Calculations on Cu2MgGeTe4 (I-42m) with derived from AMSET without the carriers' screening of phonons (r2SCAN's bands fitted to HSE06's, with spin-orbit coupling), and from the phonons' Boltzmann equation (r2SCAN+rVV10) yield a ZT_max (p-type, T = 600 K, κph scaled from 300 K) of 0.568.
Calculations on BeAl₂S₄ (#121) with derived from AMSET without the carriers' screening of phonons (r2SCAN's bands fitted to HSE06's, with spin-orbit coupling), and from the phonons' Boltzmann equation (r2SCAN) yield a ZT_max (p-type, T = 600 K, κph scaled from 300 K) of 0.0411.